Computed values

formula	symmetry	system	theory	work function φ [eV]
FeB-type hafnium monoboride	Pnma	(211) surface plane	DFT (r2SCAN)	3.6
Ni2ZnGe	Fm-3m	(100) surface plane, top layer ZnGe, then 2 Ni	DFT (r2SCAN)	4.3
Y3Rh4Hg	R-3m	(01-18) surface plane	DFT (r2SCAN)	3.7
Tm2NiSn6	Cmmm	(010) surface plane, top layer Tm, then Sn	DFT (r2SCAN)	2.9
La2MgGa7	P-4m2	(100) surface, ending in LaGa4 over LaMgGa3	DFT (r2SCAN)	3.9
Sc3Pd2Cu	P4/mmm	(110) surface plane, 9.2 Å thick film	r2SCAN+D3(BJ)	3.5
CsPd2Sb2	I4/mmm	(001) surface plane	r2SCAN+rVV10	1.4
ErZrSb	I4/mmm	(001) surface plane, top layer Er, then Sb	DFT (r2SCAN)	2.5